formula	symmetry	functional	negative of the reaction energy (−ΔEr) with solid S [eV per S atom]	first-stage gravimetric S uptake capacity [%]
MoAlGe	P3212	DFT (r2SCAN)	1.75	20.5